Simulation summary

With DFT-PBEsol, we obtain for LuAu3As2 (space group C2/m) (pressure: 10 GPa) (remark: doubtful) a maximum distance from Lu to its first-shell neighbors of 3.465 Å.